Y<sub>2</sub>Ba<sub>3</sub>O<sub>6</sub> [I4/mmm], electron transport | HSE06 + spin-orbit coupling | highest power factor over relaxation time (300 K) 5.6 ×10¹⁰ W/(m K² s) | highest power factor over relaxation time (600 K) 11 ×10¹⁰ W/(m K² s) | highest power factor over relaxation time (900 K) 17 ×10¹⁰ W/(m K² s)